First-principles data

Ti3VN4 (Cmmm, #65) | PBEsol | unit cell volume 145.3 Å³ | number of formula units Z 2
(AsCl4)(AsF6) (P4/n) | r2SCAN+rVV10 | unit cell volume (Z = 2) 445.9 Å³
SnPb5Te6 (P-31m, #162) | GFN1-xTB (tight binding) | unit cell volume 351.0 Å³ | number of atoms in the cell 12
Lu2CoAl4Si2 (I4/mmm, #139) | r²SCAN | unit cell volume 308.0 Å³ | number of formula units Z 2 | volume per atom 17.11 Å³
RbLuF4 (P21/m, #11) | PBEsol | unit cell volume 171.1 Å³ | number of atoms in the cell 12
HfMo2 (Fd-3m, #227) | PBE | unit cell volume (Z = 8) 434.9 Å³ | volume per atom 18.12 Å³
Ba2ScZrO6 (Fm-3m, #225) | PBEsol | unit cell volume 578.8 Å³ | number of formula units Z 4
Zn (Fm-3m) | r2SCAN+SOC | unit cell volume (4 atoms) 57.10 Å³ | volume per atom 14.27 Å³
AuPSe4 (P-1, #2) | LDA | unit cell volume 315.7 Å³ | number of atoms in the cell 12
Y3GaAl2N6 (P3m1, #156) | SCAN+rVV10 | unit cell volume 171.4 Å³ | number of atoms in the cell 12
Hf2CCl2 (P-3m1, #164) | r2SCAN+D4 | unit cell volume 89.90 Å³ | number of atoms in the cell 5
LaAuZnSb2 (P3m1, #156) | HSE06 | unit cell volume (Z = 1) 139.6 Å³
Ba8RhPt2 (C2/m) | r2SCAN+rVV10 | unit cell volume 1023 Å³ | number of atoms in the cell 22 | volume per atom 46.51 Å³
Ta5Fe (Cmmm, #65) | MACE-MPA-0 (machine-learned potential) | unit cell volume 203.1 Å³ | number of atoms in the cell 12
CsLaTe2 (R-3m) | r2SCAN+rVV10 | unit cell volume (hexagonal axes, Z = 3) 514.4 Å³
Sr2CrTaO6 (I4/m, #87) | PBE | unit cell volume 249.4 Å³ | number of atoms in the cell 20 | volume per atom 12.47 Å³